DFT results

When mercuric fluorosilicate [P4/mmm] is calculated with PBE+D3(BJ), the unit cell volume (Z = 1) is 151.5 Å³. When CaFe2OS2 [Pmmn] is calculated with PBEsol, the unit cell volume (Z = 2) is 197.9 Å³.